Q: What does GGA-PBEsol give for Cd3PbSe2Te2 [#8]?
A: The average distance between Cd and its 4 nearest neighbours is 2.746 Å.